DFT results

HfZr7C5N3 (Cm) | PET-OMat-S (machine-learned potential) | unit cell volume 404.6 Å³ | number of formula units Z 2
strontium copper manganese oxide (SrCu3Mn4O12) (Im-3) | DFT (PBE) | volume of the conventional unit cell (40 atoms) 386.4 Å³
titanium tungsten boride (Ti2WB2) (P4/mbm) | r2SCAN meta-GGA | cell volume 114.8 Å³ | number of formula units Z 2 | volume per atom 11.48 Å³
Ir2PtAl3 (P4/mmm) | DFT (PBEsol) | unit cell volume 82.76 Å³ | number of formula units Z 1
Gd6WO12 (R-3) | r2SCAN meta-GGA | cell volume V (hexagonal axes) 803.1 Å³ | number of atoms in the cell 57 | volume per atom 14.09 Å³
Al3B3N5As (Cm) | DFT (PBEsol) | volume of the unit cell 251.4 Å³ | number of formula units Z 2 | volume per atom 10.48 Å³
CsCl-type AgZn | r2SCAN meta-GGA | volume of the conventional unit cell (Z = 1) 31.13 Å³ | volume per atom 15.57 Å³
lithium iron sulfide (LiFeS2) (P-3m1) | vdW-DF-cx | volume of the unit cell 56.73 Å³ | number of atoms in the cell 4
L12 Pt3Y | r2SCAN meta-GGA | conventional cell volume 68.71 Å³ | number of atoms in the cell 4
Al2Ga4AsP5 (P1) | DFT (PBEsol) | unit cell volume 247.3 Å³ | number of atoms in the cell 12 | volume per atom 20.61 Å³
WFeRhIr intermetallic (I-4m2) | r2SCAN meta-GGA | unit cell volume (Z = 2) 111.4 Å³
CuGe4Se3Te2 (I4mm) | MACE-MPA-0 (machine-learned potential) | cell volume 476.5 Å³ | number of atoms in the cell 20 | volume per atom 23.83 Å³
YCu3O6 (P-1) | r2SCAN meta-GGA | unit cell volume (40 atoms) 451.2 Å³
potassium rubidium magnesium antimonide (KRbMg2Sb2) (P4mm) | r2SCAN meta-GGA | unit cell volume 198.8 Å³ | number of formula units Z 1 | volume per atom 33.14 Å³
scandium bismuth iron oxide (ScBi2FeO6) (R3) | CHGNet 0.3.0 (machine-learned potential) (remark: not the ground state) | cell volume V (hexagonal axes, 30 atoms) 403.1 Å³
Pd2Te2IBr3 (Pm) | r2SCAN+D3(BJ) | volume of the conventional unit cell 220.6 Å³ | number of atoms in the cell 8
yttrium oxytelluride (I4/mmm) | HSE06 hybrid DFT | volume of the conventional unit cell 190.7 Å³ | number of formula units Z 2
Cd4SeTe3 (P-4m2) | PET-MAD-S 1.6 (machine-learned potential) | unit cell volume 268.6 Å³ | number of formula units Z 1
RbTeF5 (Ima2) | r2SCAN meta-GGA | cell volume (Z = 4) 543.8 Å³ | volume per atom 19.42 Å³
BaSiO3 (P212121) | MACE-MPA-0 (machine-learned potential) | unit-cell volume 336.4 Å³ | number of atoms in the cell 20
B2 TaRu (Pm-3m) | PET-OMAD-S (machine-learned potential) | volume of the conventional unit cell 30.93 Å³ | number of formula units Z 1
CuInCrS4 (Imma) | r2SCAN meta-GGA | cell volume (28 atoms) 531.4 Å³
Nb3Au intermetallic (Pm-3n) | r2SCAN0 | conventional cell volume (Z = 2) 140.7 Å³
Ga2SeS2 (Imm2) | DFT (PBE) | volume of the unit cell 238.6 Å³ | number of atoms in the cell 10 | volume per atom 23.86 Å³
molybdenum iron boride (P4/mbm) | r2SCAN meta-GGA | volume of the unit cell 105.2 Å³ | number of atoms in the cell 10
TiVAl6 intermetallic (P4/mmm) | HSE06 hybrid DFT | conventional cell volume 120.1 Å³ | number of atoms in the cell 8 | volume per atom 15.01 Å³
SrBrCl (Cmmm) | DFT (PBEsol) | unit cell volume (Z = 4) 423.6 Å³
Ga3AsSb2 (Imm2) | PET-MAD-S 1.6 (machine-learned potential) | cell volume (Z = 2) 320.9 Å³
θ-CuAl2 (I4/mcm) | r2SCAN+D3 | unit cell volume 169.4 Å³ | number of formula units Z 4
NaLiTa2O6 (Cmmm) | SevenNet-l3i5 (machine-learned potential) | volume of the unit cell 239.2 Å³ | number of formula units Z 2
NiPtAl4 (P4/mmm) | HISS | volume of the conventional unit cell 95.65 Å³ | number of formula units Z 1 | volume per atom 15.94 Å³
CoIn6Bi2 intermetallic (P-62m) | r2SCAN meta-GGA | cell volume V (9 atoms) 229.7 Å³